Computed values

Task: estimate the r2SCAN+rVV10 result for orthorhombic Cs2SnBr2F2 (Pnma, #62).
Answer: magnetic moment per formula unit 0.00 μB

Task: estimate the r2SCAN+rVV10 result for orthorhombic NiSnSb2S6 (Pnnm, #58).
Answer: magnetic moment per formula unit 0.00 μB

Q: What does r2SCAN meta-GGA give for scheelite-type KTcO4 (I4_1/a, #88)?
A: The magnetic moment per formula unit is 0.00 μB.

Q: What does HSE06 hybrid DFT give for orthorhombic MgZnO2 (Pmc2_1, #26)?
A: The magnetic moment per formula unit is 0.00 μB.

Task: estimate the DFT (PBEsol) result for tetragonal Pt5RhO8 (P-4m2, #115) (remark: the magnetic order is undecided).
Answer: magnetic moment per formula unit 0.43 μB

Task: estimate the DFT (PBEsol) result for hexagonal TiCu (P6_3/mmc, #194) (remark: another spin order may be lower).
Answer: magnetic moment per formula unit 0.71 μB

Q: What does r2SCAN meta-GGA give for Li2CaH4 (Cmmm)?
A: The magnetic moment per formula unit is 0.00 μB.

Task: estimate the r2SCAN0 result for perovskite NaOsO3 (remark: in its own antiferromagnetic order).
Answer: magnetic moment per formula unit 0.00 μB

Q: What does vdW-DF-cx give for orthorhombic WCo5 (Cmmm, #65) (remark: another spin order may be lower)?
A: The magnetic moment per formula unit is 4.29 μB.

Q: What does DFT (PBEsol) give for triclinic Fe9O10 (P-1, #2) (remark: not the ground state)?
A: The magnetic moment per formula unit is 37.75 μB.

Q: What does r2SCAN+rVV10 give for KLi2NpBr6 (R3)?
A: The magnetic moment per formula unit is 4.0 μB.

Task: estimate the DFT (PBE) result for MgCu2-type HfMo2.
Answer: magnetic moment per formula unit 0.00 μB

Task: estimate the r2SCAN+rVV10 result for Pb6Y2HfSn2Te13 (P-1).
Answer: magnetic moment per formula unit 0.00 μB

Q: What does r2SCAN+rVV10 give for RbNb2W13Bi2 (P4/nmm)?
A: The magnetic moment per formula unit is 0.00 μB.

Task: estimate the HSE06 hybrid DFT result for alpha-Na2IrO3.
Answer: magnetic moment per formula unit 1.00 μB

Task: estimate the r2SCAN+U result for Na3Fe2SbO6 (C2/m).
Answer: magnetic moment per formula unit 0.00 μB